Crystal; Symmetry; Functional; Remark; Magnitude of the spin polarization at the Fermi level [%]; E(lowest non-FM order) − E(FM) [meV per magnetic atom]
barium hafnium tantalum oxide Ba4Hf2TaO10; I4/mmm, #139; r2SCAN; the magnetic order is undecided; 10; -1